DFT results

With HSE06 hybrid DFT, we obtain for Ga₇P₂N₂Sb₃ (space group R3m, rhombohedral) a unit cell volume (hexagonal axes, 42 atoms) of 884.7 Å³ and a volume per atom of 21.06 Å³. Calculations on Fe (iron) (space group Fm-3m, cubic) with DFT-LDA (remark: doubtful) yield a unit cell volume (4 atoms) of 38.49 Å³.